Computed values

At the WC level, Fe5Si in P-3m1 (-0.5% biaxial strain in the (0001) plane) shows a net magnetic moment of 1.57 μB per atom.

According to r²SCAN, WMn5 in F-43m has a net magnetic moment of 0.00 μB per atom.

At the r²SCAN level, SrSb3O7 in #62 shows a net magnetic moment of 0.00 μB per atom.

According to r²SCAN, the magnesium scandium aluminum oxide MgScAlO4 in #160 has a net magnetic moment of 0.00 μB per atom.